Y8CoAg2 (space group Cm)
functional: DFT (r2SCAN)
energy above hull: 92 meV/atom
cohesive energy: 4.00 eV/atom
states at Fermi level: 0.77 per eV per atom
unenhanced Sommerfeld coefficient: 19.9 mJ/(mol K²)
density: 5.36 g/cm³

La6N5S (space group C2/m)
functional: DFT (r2SCAN)
energy above hull: 33 meV/atom
cohesive energy: 5.87 eV/atom
states at Fermi level: 0.18 per eV per atom
unenhanced Sommerfeld coefficient: 5.0 mJ/(mol K²)
density: 6.55 g/cm³

Hf2ZrPd4As4 (space group Pm)
functional: DFT (r2SCAN)
energy above hull: 0.0 meV/atom
cohesive energy: 5.08 eV/atom
states at Fermi level: 0.09 per eV per atom
unenhanced Sommerfeld coefficient: 2.3 mJ/(mol K²)
density: 9.82 g/cm³
formation energy with spin-orbit coupling: -0.872 eV/atom

Ti5Rh2In4 (space group Pbam)
functional: DFT (r2SCAN)
energy above hull: 0.0 meV/atom
cohesive energy: 4.48 eV/atom
states at Fermi level: 0.48 per eV per atom
unenhanced Sommerfeld coefficient: 12.4 mJ/(mol K²)
density: 7.67 g/cm³

EuFe2B6 (space group Immm)
functional: DFT (r2SCAN)
energy above hull: 56 meV/atom
cohesive energy: 5.79 eV/atom
states at Fermi level: 0.25 per eV per atom
unenhanced Sommerfeld coefficient: 5.40 mJ/(mol K²)
density: 6.68 g/cm³

Y5In2Si (space group Pbam)
functional: DFT (r2SCAN)
energy above hull: 59 meV/atom
cohesive energy: 4.33 eV/atom
states at Fermi level: 0.56 per eV per atom
unenhanced Sommerfeld coefficient: 10.48 mJ/(mol K²)
density: 5.30 g/cm³

Hf3Ni4P4 (space group Immm)
functional: DFT (r2SCAN)
energy above hull: 86 meV/atom
cohesive energy: 5.66 eV/atom
states at Fermi level: 0.32 per eV per atom
unenhanced Sommerfeld coefficient: 8.4 mJ/(mol K²)
density: 10.01 g/cm³
formation energy with spin-orbit coupling: -1.002 eV/atom

Zr2PTe2 (space group R-3m)
functional: r2SCAN+rVV10
energy above hull: 0.0 meV/atom
cohesive energy: 5.39 eV/atom
states at Fermi level: 0.34 per eV per atom
unenhanced Sommerfeld coefficient: 3.95 mJ/(mol K²)
density: 6.19 g/cm³
formation energy with spin-orbit coupling: -1.286 eV/atom

Pd9Cu2Sn (space group P4/mmm)
functional: DFT (r2SCAN)
energy above hull: 31 meV/atom
cohesive energy: 4.19 eV/atom
states at Fermi level: 0.86 per eV per atom
unenhanced Sommerfeld coefficient: 24.2 mJ/(mol K²)
density: 11.28 g/cm³
formation energy with spin-orbit coupling: -0.190 eV/atom

BaPt2ZnIn (space group I-4m2)
functional: DFT (r2SCAN)
energy above hull: 58 meV/atom
cohesive energy: 4.19 eV/atom
states at Fermi level: 0.46 per eV per atom
unenhanced Sommerfeld coefficient: 5.40 mJ/(mol K²)
density: 10.38 g/cm³
formation energy with spin-orbit coupling: -0.699 eV/atom

PdCu3Au (space group C2/c)
functional: DFT (r2SCAN)
energy above hull: 15 meV/atom
cohesive energy: 3.94 eV/atom
states at Fermi level: 0.28 per eV per atom
unenhanced Sommerfeld coefficient: 3.30 mJ/(mol K²)
density: 12.24 g/cm³
formation energy with spin-orbit coupling: -0.108 eV/atom

ScZnGa (space group P63mc)
functional: DFT (r2SCAN)
energy above hull: 0.0 meV/atom
cohesive energy: 3.40 eV/atom
states at Fermi level: 0.15 per eV per atom
unenhanced Sommerfeld coefficient: 1.08 mJ/(mol K²)
density: 5.74 g/cm³